Simulation summary

With r2SCAN+rVV10, we obtain for rhombohedral Na2LiAcBr6 (space group No. 146) a nearest neighbours (Li–Br) of 2.75 Å, a nearest neighbours (Na–Br) of 2.86 Å and a nearest neighbours (Ac–Br) of 3.01 Å.
Calculations on monoclinic SnNTe (space group No. 14) with r2SCAN+rVV10 yield a nearest neighbours (N–N) of 1.10 Å and a nearest neighbours (Sn–Te) of 2.90 Å.
Calculations on trigonal BaSn(PO4)2 (space group No. 147) with r²SCAN yield a nearest neighbours (P–O) of 1.51 Å, a nearest neighbours (Sn–O) of 2.03 Å and a nearest neighbours (Ba–O) of 2.91 Å.
With r2SCAN+rVV10, we obtain for monoclinic CuN2F2 (space group No. 12) a nearest neighbours (N–N) of 1.09 Å and a nearest neighbours (Cu–F) of 1.92 Å.
With r²SCAN, we obtain for monoclinic Ta5Ru (space group No. 12) a nearest neighbours (Ta–Ru) of 2.77 Å and a nearest neighbours (Ta–Ta) of 2.80 Å.
With r2SCAN+U, we obtain for tetragonal CoMnGaO4 (space group No. 91) a nearest neighbours (Co–O) of 1.93 Å, a nearest neighbours (Ga–O) of 1.98 Å and a nearest neighbours (Mn–O) of 2.01 Å.
With r2SCAN+rVV10, we obtain for PtC10N2H8Cl4 (space group P-1) a nearest neighbours (H–C) of 1.08 Å, a nearest neighbours (N–C) of 1.34 Å, a nearest neighbours (C–C) of 1.38 Å, a nearest neighbours (C–Cl) of 1.72 Å, a nearest neighbours (N–Pt) of 2.01 Å and a nearest neighbours (Pt–Cl) of 2.30 Å.
With r2SCAN+U, we obtain for LiMn3(HPO4)2(PO4) (space group C2/c) a nearest neighbours (H–O) of 1.07 Å, a nearest neighbours (P–O) of 1.51 Å, a nearest neighbours (Li–O) of 2.14 Å and a nearest neighbours (Mn–O) of 2.15 Å.
Calculations on cubic BaFeAl3 (space group No. 221) with r²SCAN yield a nearest neighbours (Fe–Al) of 2.36 Å and a nearest neighbours (Ba–Al) of 3.34 Å.
Calculations on CrMo2Se2S4 (space group R3m) with r2SCAN+rVV10 yield a nearest neighbours (Mo–S) of 2.41 Å and a nearest neighbours (Cr–Se) of 2.44 Å.
Calculations on tetragonal BaCa2YPd (space group No. 123) with r²SCAN yield a nearest neighbours (Y–Pd) of 2.74 Å, a nearest neighbours (Ca–Pd) of 2.93 Å and a nearest neighbours (Ba–Ca) of 4.01 Å.
Calculations on rhombohedral LaYTe2 (space group No. 160) with r2SCAN+rVV10 yield a nearest neighbours (Y–Te) of 3.02 Å and a nearest neighbours (La–Te) of 3.20 Å.
With r²SCAN, we obtain for tetragonal Ag6AuGa (space group No. 123) a nearest neighbours (Ag–Ga) of 2.86 Å, a nearest neighbours (Ag–Ag) of 2.88 Å and a nearest neighbours (Ag–Au) of 2.90 Å.
With r²SCAN, we obtain for orthorhombic HfTaIr (space group No. 59) a nearest neighbours (Ta–Ir) of 2.66 Å and a nearest neighbours (Hf–Ir) of 2.74 Å.
Calculations on tetragonal Sr6(BP4O16)(PO4) (space group No. 120) with r²SCAN yield a nearest neighbours (B–O) of 1.46 Å, a nearest neighbours (P–O) of 1.51 Å and a nearest neighbours (Sr–O) of 2.43 Å.
With r²SCAN, we obtain for monoclinic HfNi11P (space group No. 12) a nearest neighbours (Ni–P) of 2.21 Å, a nearest neighbours (Ni–Ni) of 2.28 Å and a nearest neighbours (Hf–Ni) of 2.82 Å.
With r2SCAN+rVV10, we obtain for monoclinic Mg(H2PO4)2·2H2O (space group No. 14) a nearest neighbours (H–O) of 0.99 Å, a nearest neighbours (P–O) of 1.51 Å and a nearest neighbours (Mg–O) of 2.06 Å.
With r²SCAN, we obtain for trigonal CoRhIr (space group No. 156) a nearest neighbours (Co–Ir) of 2.58 Å and a nearest neighbours (Co–Rh) of 2.58 Å.
With r2SCAN+U, we obtain for orthorhombic Cu2VO4(OH) (space group No. 19) a nearest neighbours (O–H) of 0.97 Å, a nearest neighbours (V–O) of 1.66 Å and a nearest neighbours (Cu–O) of 1.88 Å.
With r²SCAN, we obtain for monoclinic Na3InV2O8 (space group No. 12) a nearest neighbours (V–O) of 1.65 Å, a nearest neighbours (In–O) of 2.15 Å and a nearest neighbours (Na–O) of 2.25 Å.
Calculations on monoclinic C13H11ClO3 (space group No. 4) with r2SCAN+rVV10 yield a nearest neighbours (C–H) of 1.08 Å, a nearest neighbours (C–O) of 1.22 Å, a nearest neighbours (C–C) of 1.36 Å and a nearest neighbours (C–Cl) of 1.73 Å.
Calculations on tetragonal LiCuInF6 (space group No. 102) with r²SCAN yield a nearest neighbours (Cu–F) of 1.92 Å, a nearest neighbours (Li–F) of 1.97 Å and a nearest neighbours (In–F) of 2.04 Å.
With r²SCAN, we obtain for orthorhombic Co3Ge4 (space group No. 62) a nearest neighbours (Co–Ge) of 2.27 Å.
With r²SCAN, we obtain for tetragonal ErBi2O4I (space group No. 123) a nearest neighbours (Bi–O) of 2.23 Å, a nearest neighbours (Er–O) of 2.37 Å and a nearest neighbours (Bi–I) of 3.64 Å.
With r2SCAN+U, we obtain for LiCaCoF6 (space group C2/c) a nearest neighbours (Co–F) of 1.90 Å, a nearest neighbours (Li–F) of 1.98 Å and a nearest neighbours (Ca–F) of 2.26 Å.
With r²SCAN, we obtain for monoclinic Y6Co2Ir (space group No. 12) a nearest neighbours (Co–Co) of 2.12 Å, a nearest neighbours (Y–Co) of 2.76 Å and a nearest neighbours (Y–Ir) of 2.84 Å.
With r2SCAN+U+rVV10, we obtain for rhombohedral Rb3K3MnBr8 (space group No. 166) a nearest neighbours (Mn–Br) of 2.75 Å, a nearest neighbours (K–Br) of 3.23 Å and a nearest neighbours (Rb–Br) of 3.36 Å.
Calculations on rhombohedral MgNi3F8 (space group No. 166) with r2SCAN+U+rVV10 yield a nearest neighbours (Mg–F) of 2.00 Å and a nearest neighbours (Ni–F) of 2.02 Å.
With r²SCAN, we obtain for HfCuGa (space group P-6m2) a nearest neighbours (Cu–Ga) of 2.43 Å, a nearest neighbours (Hf–Cu) of 2.74 Å and a nearest neighbours (Hf–Ga) of 2.81 Å.
Calculations on SrPt2Al (space group Pnma) with r²SCAN yield a nearest neighbours (Pt–Al) of 2.46 Å and a nearest neighbours (Sr–Pt) of 3.17 Å.
Calculations on TaNb6Sb (space group Amm2) with r²SCAN yield a nearest neighbours (Nb–Nb) of 2.81 Å, a nearest neighbours (Ta–Nb) of 2.86 Å and a nearest neighbours (Nb–Sb) of 2.87 Å.
With r²SCAN, we obtain for orthorhombic Cu5Ag (space group No. 47) a nearest neighbours (Cu–Cu) of 2.50 Å and a nearest neighbours (Ag–Ag) of 2.65 Å.